HSE06 gives Co$_{2}$TaSe$_{3}$ [P2$_{1}$/m, no. 11] a theoretical smallest valence-to-conduction band separation at the same k-point of 0.12 eV. r²SCAN+U+rVV10 predicts that the (30$\bar{3}$2) InCrTeO$_{6}$ surface [P321, no. 150] has a surface semi-local DFT ionization potential (IP) of 6.79 eV and a surface electron affinity E$_{ea}$ calculated with a semilocal XC functional of 4.62 eV. r²SCAN+rVV10 predicts that amorphous Ge$_{0.24}$Te$_{0.22}$Se$_{0.54}$ (remark: a learned potential made the glass) has a static relative permittivity of 12.8. HSE06 gives NdDyH$_{2}$I$_{4}$ [P$\bar{6}$m2, no. 187] (remark: 4f levels left out) a theoretical electronic band gap of 3.54 eV. r2SCAN predicts that Ti2CoNi [Amm2] has an electric field gradient V$_{zz}$ at Co of 2.43 ×10²¹ V/m², an electric field gradient asymmetry η at the cobalt nucleus of 0.39, a magnitude of e²qQ/h at the Co site of 24.6 MHz, a highest NQR transition frequency for Co of 5.20 MHz, an electric field gradient V$_{zz}$ at Ni of 2.81 ×10²¹ V/m² and an electric field gradient asymmetry η at the nickel nucleus of 0.11. r2SCAN gives K$_{2}$PmPuO$_{6}$ [Fm$\bar{3}$m, no. 225] an electron effective mass of 10.00 mₑ. r²SCAN with spin–orbit coupling gives MgBeSn$_{2}$As$_{4}$ [I$\bar{4}$, no. 82] (remark: The undoped crystal's own electrons and holes change the coefficient by 10 μV/K or more up to 10¹⁸ per cm³ at 900 K, and the second set's often at heavier doping and lower temperature too. Those values hang on the gap, and on giving electrons and holes the same relaxation time. r2SCAN usually makes a gap too narrow. HSE06 gives these bands a gap of 1.20 eV) an a-axis electrical conductivity per relaxation time σ/τ of the undoped material at 600 K of 0.0015 ×10¹⁸ per Ω m s, an a-axis electrical conductivity per relaxation time σ/τ of the undoped material at 900 K of 0.046 ×10¹⁸ per Ω m s, an undoped electrical conductivity over relaxation time along the c axis at 600 K of 0.00090 ×10¹⁸ per Ω m s and an undoped electrical conductivity over relaxation time along the c axis at 900 K of 0.027 ×10¹⁸ per Ω m s. r2SCAN gives RbBi$_{3}$O$_{4}$Cl$_{2}$ [Amm2, no. 38] an average atomic basin volume of rubidium from Bader analysis of 23.5 Å3, an average atomic basin volume of bismuth from Bader analysis of 21.4 Å3, an average atomic basin volume of oxygen from Bader analysis of 14.1 Å3 and an average atomic basin volume of chlorine from Bader analysis of 31.4 Å3. r²SCAN+rVV10 gives Ba2MnTe3 [Pnma] a square root of the per-axis mean-square displacement (MSD) of Ba at 0 K of 0.042 Å, a square root of the per-axis mean-square displacement (MSD) of Mn at 0 K of 0.050 Å and a square root of the per-axis mean-square displacement (MSD) of Te at 0 K of 0.042 Å. r2SCAN gives ordered Ti$_{2}$In$_{0.5}$Al$_{0.5}$N [P$\bar{6}$m2, no. 187] a Fermi-level density of states of 0.48 per eV per atom. HSE06 predicts that Y incorporated on the Zr sublattice complexed with Sr incorporated on the Zr sublattice in monoclinic zirconium dioxide (remark: the host may rearrange around Sr_Zr–Y_Zr(0); the host may rearrange around Sr_Zr(0)) has a pair binding energy (positive means attraction) for Sr$_{\mathrm{Zr}}^{0}$ + Y$_{\mathrm{Zr}}^{0}$ ⇌ (Sr$_{\mathrm{Zr}}$–Y$_{\mathrm{Zr}}$)$^{0}$ of 0.85 eV. PBEsol predicts that ordered CuIn$_{0.5}$Ga$_{0.5}$S$_{2}$ [I$\bar{4}$, no. 82] has a S-wave velocity of the polycrystalline material of 2.587 km s⁻¹ and a Debye temperature Θ$_{D}$ from the average sound velocity of 320.9 K. r2SCAN predicts that the Al–Hf exchange defect in HfAl$_{4}$C$_{4}$ [P$\bar{3}$m1, no. 164] (charge: 0) has a formation energy of a pair of neighbouring anti-site defects of 2.83 eV. PBEsol gives VP$_{4}$ (vanadium tetraphosphide) [C2/c, no. 15] a cell volume per atom of 15.4 Å3/atom. r²SCAN+rVV10 with HSE06 band edges gives interstitial Te in ScSb3Te6 [R-3m] (in the growth that favours it most) a formation energy with the Fermi level at midgap of 1.81 eV. r²SCAN+U gives Li$_{2}$FeF$_{5}$ [C2/c, no. 15] a Li-projected ⟨ω$_{ph}$⟩ of 346 cm-1, a Fe-projected ⟨ω$_{ph}$⟩ of 275 cm-1 and a F-projected ⟨ω$_{ph}$⟩ of 291 cm-1. r2SCAN predicts that YMg$_{2}$CuAu$_{4}$ [R$\bar{3}$m, no. 166] has an ε$_{2}$^inter(0.5 eV) of 70, an ε$_{2}$^inter(0.75 eV) of 42, an ε$_{2}$^inter(1 eV) of 43, an ε$_{2}$^inter(1.25 eV) of 36, an ε$_{2}$^inter(1.5 eV) of 29 and an ε$_{2}$^inter(2 eV) of 12. PBEsol predicts that Au incorporated on the Cu sublattice in HfCuSn [P31m, no. 157] (on 1 of 9 sublattice sites) has a N(E) within ~0.4 eV of E$_{F}$ of 0.464 states/eV per atom. PBEsol+DMFT gives TaVSi [P4/nmm, no. 129] a largest long-lived d-shell local moment in the paramagnetic state of 0.119 μ_B, a max. instantaneous d moment of 1.795 μ_B and a m*/m$_{band}$ of 1.124. r²SCAN+rVV10 gives RbAgPS$_{3}$ [C2/m, no. 12] an average QTAIM charge of Rb of 0.83 e, an average QTAIM charge of Ag of 0.34 e, an average QTAIM charge of P of 1.32 e and an average QTAIM charge of S of -0.83 e. r²SCAN+U predicts that MnGeTeO$_{6}$ [P312, no. 149] has a Mn 3d PDOS per atom integrated over occupied states of 5.1, an occupied Mn 3d band center relative to the valence band maximum of -1.88 eV, a Ge 4s PDOS per atom integrated over occupied states of 0.6, an occupied Ge 4s band center relative to the valence band maximum of -8.42 eV, a Ge 4p PDOS per atom integrated over occupied states of 0.9 and an occupied Ge 4p band center relative to the valence band maximum of -5.43 eV. rev-vdW-DF2 gives Hg$_{2}$TeO$_{4}$ [P2/c, no. 13] a cell volume per atom of 19.2 Å3/atom. r²SCAN+rVV10 gives the (100) surface of K2PdAs2 [Cmcm] (ending in As over K2Pd, from the bulk band edges) a surface EA of 2.34 eV. r²SCAN+rVV10 and r²SCAN predicts that CsPrCdTe$_{3}$ [Cmcm, no. 63] has an electron Fröhlich coupling constant of 1.82, a binding energy of the electron polaron of 31 meV, an electron effective mass including polaronic renormalisation of 0.82 mₑ, a Fröhlich α (holes) of 1.72, a binding energy E$_{pol}$ of a hole polaron of 29 meV and a polaron effective mass m$_{p}$* (holes) of 0.67 mₑ.